Compound	Space group	Theory	per-axis rms displacement of Ta atoms from equilibrium at 298 K [Å]	per-axis rms displacement of P atoms from equilibrium at 298 K [Å]
TaP (tantalum phosphide)	I41md, #109	r2SCAN meta-GGA	0.049	0.056